DFT results

formula & symmetry & experimental value & functional & remark & formation energy [eV per atom] \\
\hline
Pd5Sn & Cmme, no. 67 & - & DFT-r2SCAN & - & -0.35 \\
beta-TeO2 & Pbca & formation enthalpy -323 kJ/mol (orthorhombic) & r2SCAN+rVV10 & - & -1.11 \\
Sr16BeZn7P16 & P1 & - & DFT-r2SCAN & - & -1.11 \\
Eu6FeCoC8 & P-1, no. 2 & - & DFT-PBEsol & doubtful & -0.16 \\
TaWSe2Te2 & P3m1, no. 156 & - & optB86b-vdW & doubtful: it includes the strain energy of another functional's geometry & -0.40 \\
ordered Zr0.5Ti0.5As & P-6m2, no. 187 & - & DFT (LDA) & doubtful: it includes the strain energy of another functional's geometry & -1.11 \\
LaIrAl4Si2 & P4/mmm, no. 123 & - & DFT-r2SCAN & - & -0.72 \\
Al2BiSbO8 & Immm, no. 71 & - & TPSS & doubtful: it includes the strain energy of another functional's geometry & -1.94 \\